Calculated properties

According to r2SCAN+rVV10, tetragonal BiIn₇K₂ (P4mm, #99) has a magnetic moment of 0.00 μB/formula unit.
According to DFT (r2SCAN), orthorhombic CoNiSe₄V (Imma, #74) has a magnetic moment of 0.13 μB/formula unit.
At the DFT (r2SCAN) level, orthorhombic ScSiW (Pnma, #62) shows a magnetic moment of 0.00 μB/formula unit.
At the DFT (PBE) level, rhombohedral AuRb₃Se₂ (R3̄c, #167) shows a magnetic moment of 0.00 μB/formula unit.
At the DFT (r2SCAN) level, orthorhombic BTa₃ (Pmc2₁, #26) shows a magnetic moment of 0.00 μB/formula unit.
At the HSEsol level, Ba16ThTi7Se32 (Cm) shows a magnetic moment of 0.00 μB/formula unit.
According to DFT (r2SCAN), HgBe3Br8 (Cc) has a magnetic moment of 0.00 μB/formula unit.
According to DFT (r2SCAN), monoclinic Cu₉O₈ (P2/m, #10) (remark: the magnetic order is undecided) has a magnetic moment of 0.00 μB/formula unit.
At the r2SCAN+rVV10 level, tetragonal CoLiPbZr (P4₂/mmc, #131) (remark: another spin order may be lower) shows a magnetic moment of 0.59 μB/formula unit.
At the DFT (r2SCAN) level, Mn5PdS8 (F-43m) shows a magnetic moment of 9.02 μB/formula unit.
According to r2SCAN+U, cubic BaMnO₃ has a magnetic moment of 0.00 μB/formula unit.
According to PBEsol+SOC, URuSb2 (P4/nmm) (remark: doubtful; other calculations of this phase find no net moment) has a magnetic moment of 0.57 μB/formula unit.
According to TASK, orthorhombic Cr₅Fe₃ (Cmmm, #65) (remark: other calculations of this phase find no net moment) has a magnetic moment of 7.32 μB/formula unit.
According to DFT (PBEsol), orthorhombic O₂V (Pbcn, #60) has a magnetic moment of 1.00 μB/formula unit.
At the DFT (r2SCAN) level, monoclinic Cu₄MnPd (C2/m, #12) shows a magnetic moment of 4.47 μB/formula unit.
At the DFT (r2SCAN) level, orthorhombic B₂OsSc₂ (Immm, #71) shows a magnetic moment of 0.00 μB/formula unit.
At the r2SCAN+rVV10 level, MgBe2Se3 (Cc) shows a magnetic moment of 0.00 μB/formula unit.
At the DFT (PBEsol) level, tetragonal FeIn₂NiSm (I4̄m2, #119) (remark: another spin order may be lower) shows a magnetic moment of 8.11 μB/formula unit.
At the optB86b-vdW level, tetragonal Co₈TaW₃ (P4̄m2, #115) (remark: another spin order may be lower) shows a magnetic moment of 1.84 μB/formula unit.
According to r2SCAN+rVV10, orthorhombic BCl₁₄CsZr₆ (Cmce, #64) has a magnetic moment of 0.00 μB/formula unit.
At the r2SCAN+U level, LiMn2O2(PO4) (P-1) (remark: the magnetic order is undecided) shows a magnetic moment of 0.00 μB/formula unit.
According to r2SCANh, monoclinic Hg₂O₅Si₂ (C2, #5) has a magnetic moment of 0.00 μB/formula unit.
At the BLYP level, Heusler InNi₂Ti shows a magnetic moment of 0.00 μB/formula unit.
At the DFT (PBEsol) level, hexagonal BIn₃Th₅ (P6₃/mcm, #193) shows a magnetic moment of 0.00 μB/formula unit.